{"compound": "Lu3Pb2ScTe2", "space_group": "No. 156", "method": "r2SCAN", "total magnetic moment [μB per formula unit]": 0.00}
{"compound": "Mg2ScZn3", "space_group": "No. 123", "method": "r2SCAN", "magnetic moment [μB per formula unit]": 0.37}
{"compound": "O4VZr", "space_group": "No. 7", "method": "MVS", "remark": "another spin order may be lower", "magnetic moment [μB per formula unit]": 1.00}
{"compound": "CuH2LiPd", "space_group": "No. 156", "method": "r2SCAN", "magnetic moment [μB per formula unit]": 0.00}
{"compound": "NdHf3S6", "space_group": "C2/m", "method": "r²SCAN+rVV10", "remark": "4f moments left out", "net magnetic moment [μB per formula unit]": 0.00}
{"compound": "CuMn2NbO6", "space_group": "No. 146", "method": "HSE12", "remark": "another spin order may be lower", "magnetic moment [μB per formula unit]": 2.0}
{"compound": "GaMnPd2", "space_group": "No. 225", "method": "rVV10", "remark": "another spin order may be lower", "net moment [μB/formula unit]": 4.06}
{"compound": "MoSe4V", "space_group": "No. 187", "method": "LDA", "magnetic moment [μB per formula unit]": 0.35}
{"compound": "Cu3Mg2Ni", "space_group": "No. 166", "method": "r2SCAN", "total magnetic moment [μB/formula unit]": 0.00}
{"compound": "CrNi2Ga2", "space_group": "P4/nmm", "method": "r2SCAN", "magnetic moment per formula unit [μB]": 0.08}
{"compound": "MnCrO4 (manganese chromate)", "space_group": "No. 63", "method": "r²SCAN+U", "net moment [μB/formula unit]": 5.00}
{"compound": "BaCaSr2", "space_group": "No. 47", "method": "r2SCAN", "total magnetic moment per formula unit [μB]": 0.00}
{"compound": "Ni4Cu5", "space_group": "I4/mmm", "method": "r²SCAN+rVV10", "remark": "other calculations of this phase find no net moment", "net magnetic moment per formula unit [μB]": 1.68}
{"compound": "TiCrMnAl", "space_group": "F-43m", "method": "rMS-RPBEl", "remark": "doubtful", "net magnetic moment per formula unit [μB]": 3.92}
{"compound": "O2TeZn3", "space_group": "No. 4", "method": "r²SCAN+rVV10", "total magnetic moment [μB/formula unit]": 0.00}
{"compound": "B2 nitinol", "space_group": "No. 221", "method": "optB88-vdW", "total magnetic moment [μB per formula unit]": 0.00}
{"compound": "FNa2S2V", "space_group": "No. 12", "method": "r2SCAN", "total spin moment [μB/formula unit]": 0.00}
{"compound": "MgVO2", "space_group": "C2/m", "method": "AM05+SOC", "net moment [μB per formula unit]": 0.00}
{"compound": "SiTc2Ti", "space_group": "No. 225", "method": "r2SCAN", "magnetic moment per formula unit [μB]": 0.00}
{"compound": "As2Ga2Zn", "space_group": "No. 194", "method": "r²SCAN+rVV10", "total magnetic moment per formula unit [μB]": 0.00}
{"compound": "TiBr2 (titanium dibromide)", "space_group": "No. 164", "method": "PBE+D3(BJ)", "net magnetic moment [μB per formula unit]": 0.22}
{"compound": "CoSn", "space_group": "P4/nmm", "method": "r2SCAN", "magnetic moment [μB per formula unit]": 1.61}
{"compound": "Cs3Bi (cesium bismuthide)", "space_group": "No. 225", "method": "r²SCAN+rVV10", "total spin moment per formula unit [μB]": 0.00}
{"compound": "La2MgBi2I2", "space_group": "R-3m", "method": "r²SCAN+rVV10", "net magnetic moment [μB/formula unit]": 0.00}
{"compound": "KO8SbW2", "space_group": "No. 1", "method": "r²SCAN+rVV10", "magnetic moment [μB/formula unit]": 0.00}
{"compound": "Gd2SnS2Br4", "space_group": "P-3m1", "method": "r²SCAN+rVV10", "net moment [μB/formula unit]": 0.00}
{"compound": "Tl2Ga2Se3S", "space_group": "Aea2", "method": "r2SCAN", "total spin moment per formula unit [μB]": 0.00}
{"compound": "CuFe2Te4Tl", "space_group": "No. 42", "method": "r²SCAN+rVV10", "magnetic moment per formula unit [μB]": 0.00}
{"compound": "Br4Cs2I2U", "space_group": "No. 139", "method": "PBEsol", "magnetic moment [μB per formula unit]": 2.00}
{"compound": "HfMn6TiV4", "space_group": "No. 139", "method": "r2SCAN", "remark": "doubtful; another spin order may be lower", "net moment [μB per formula unit]": 5.69}
{"compound": "AlMnPd", "space_group": "No. 194", "method": "r2SCAN", "net magnetic moment [μB per formula unit]": 4.01}
{"compound": "alpha-titanium(III) oxide", "method": "HSE06", "magnetic moment per formula unit [μB]": 0.00}